At the r²SCAN+rVV10 level, the calcium protactinium bromide CaPaBr6 (C2/m, monoclinic) shows an energy above the convex hull of 21 meV atom⁻¹, a cohesion energy of 4.14 eV atom⁻¹, a crystal density of 4.49 g/cm³ and a ΔEf with SOC of -1.891 eV atom⁻¹.

At the r²SCAN+rVV10 level, KNpH2F8 (P-1, triclinic) shows an effective electron mass at 9° to the b* axis of 47 m_e.

According to r2SCAN, the Zr-Ru-Ir-Sn compound ZrRuIrSn (I-4m2, tetragonal) has a Zr 4d contribution to N(EF) in states per eV per Zr atom of 0.20, a Ru 4d contribution to N(EF) in states per eV per Ru atom of 0.34, an Ir 5d contribution to N(EF) in states per eV per Ir atom of 0.22, a Sn 5s contribution to N(EF) in states per eV per Sn atom of 0.023 and a Sn 5p contribution to N(EF) in states per eV per Sn atom of 0.13.

At the r²SCAN+rVV10 level, the sodium thallium mercury chloride Na2TlHgCl6 (R3, rhombohedral) shows an EF-referenced center of mass of the occupied Cl 3p partial DOS of -2.91 eV.

According to AM05, a neutral lanthanum-on-platinum antisite defect in lanthanum platinum silicide La3Pt2Si4 (C2/m, monoclinic) (pure-element reservoirs, 27-atom supercell) (remark: doubtful: it includes the strain energy of another functional's geometry) has a ΔEf of 3.29 eV.

According to r²SCAN+rVV10, the Y-Mg-Bi compound Y2MgBi (P4/mmm, tetragonal) has an absorption cross section per unit volume of a small sphere in water from 400 to 700 nm of 13 μm²/μm³ and an absorption cross section per unit volume of a small sphere in water from 700 to 1350 nm of 3.3 μm²/μm³.

At the r2SCAN level, MgZrRhZn (F-43m) shows an unscreened Drude plasma energy of 4.60 eV, a lowest plasmon energy ħω_pl of 13.84 eV, a solar-weighted absorptance of an optically thick sample of 44 %, a visible light transmittance of a 10 nm film of 23 % and an interband ε2 averaged over 800–2500 nm of 27.

At the r2SCAN level, the barium titanium oxide Ba3Ti2O7 (Fmm2, orthorhombic) shows a dimensionless Fröhlich coupling strength for electrons of 3.23, an electron polaron binding energy of 253 meV and a ⟨ħω_LO⟩ of 75 meV.

According to r2SCAN, the Pr-Zn compound Pr2Zn17 (P63/mmc, hexagonal) has a N(EF) of 0.23 per eV per atom.

According to r2SCAN, the Ni-Zn-Ga compound Ni6ZnGa5 (Cmmm, orthorhombic) has a formation energy per atom of -0.36 eV atom⁻¹.

At the r²SCAN+rVV10 with HSE06 band edges level, interstitial hafnium in thallium hafnium selenide Tl2HfSe3 (P21/m, monoclinic) (remark: further charges may be stable) shows a ZPL (e⁻ capture at q = +3) of 0.65 eV, an E_rel (e⁻ capture at q = +3) of 0.18 eV, an average phonon energy ⟨ħω⟩ for electron trapping at a defect of charge +3 of 16 meV, a lower bound on the HR factor for electron capture at charge +3 of 11.4, a classical activation energy for non-radiative electron capture by a centre of charge +3 of 0.31 eV and a luminescence band maximum for radiative capture of an electron by the defect with charge +3 of 0.47 eV.

At the r2SCAN level, the strontium bismuth vanadium oxide SrBiVO5 (P-1, triclinic) shows a volume per atom of 15.9 Å^3/atom.

According to r2SCAN, Rh2Pd2Pt (Cmcm) has an avg. Bader charge (Rh) of 0.14 e, an avg. Bader charge (Pd) of 0.00 e and an avg. Bader charge (Pt) of -0.27 e.

At the r²SCAN+rVV10 level, 1L-Bi2Te3 on a graphite electrode shows an energy per unit area to separate the interface into unrelaxed slabs of 0.269 J/m², a contact work function of 4.31 eV and a vacuum level shift on adding the 2D layer of 0.256 eV.

At the r2SCAN level, InB2NSb2 (Cm, monoclinic) shows a lowest ω_opt(Γ) (< 0 if imaginary) of -48.99 1/cm.

According to r2SCAN, Pt3Cu2Ag (P-3m1) has an unscreened Drude plasma energy of 6.99 eV, a smallest eigenvalue of the unscreened plasma frequency tensor of 5.00 eV, a lowest plasmon energy ħω_pl of 23.48 eV, a plasmonic quality factor −ε1/ε2 at 633 nm of 0.62, a solar-weighted absorptance of an optically thick sample of 29 % and a visible light transmittance of a 10 nm film of 26 %.